DFT results

r²SCAN predicts that CsMnPO4 (space group Pnma) has a total magnetic moment of 0.00 μB/formula unit. r²SCAN predicts that CaScNi2As2 (space group P6_3/mmc, hexagonal) has a magnetic moment of 0.00 μB per formula unit. r²SCAN predicts that Sc2CuN (space group I4mm, tetragonal) has a magnetic moment per formula unit of 0.00 μB. PBEsol predicts that Sr2Zn3 (space group Immm, orthorhombic) has a total spin moment of 0.00 μB per formula unit.